Ba2CdS3 (space group Pnma) | G0W0 with the Bethe-Salpeter equation (from r²SCAN) | computed optical band gap (G0W0-BSE) 3.48 eV | lowest direct excitonic transition energy from G₀W₀ and the Bethe–Salpeter equation 3.48 eV | binding energy Eb of the lowest singlet exciton (G₀W₀ bands) 0.206 eV
monoclinic HfO2 | G0W0 with the Bethe-Salpeter equation (from r²SCAN) | computed optical band gap (G0W0-BSE) 5.62 eV | lowest direct excitonic transition energy from G₀W₀ and the Bethe–Salpeter equation 5.70 eV | computed excitonic binding energy entering the optical bandgap 0.58 eV; vs lab value: band gap = 6.0 eV (monoclinic, approximate)